Calculated properties

Hg1 Mg2 O3 (P-1) by r2SCAN+rVV10 → volume of the conventional unit cell 871.2 Å³, number of formula units Z 12
SiSn (Imm2) by DFT-PBE → unit cell volume 332.7 Å³, number of formula units Z 6, volume per atom 27.73 Å³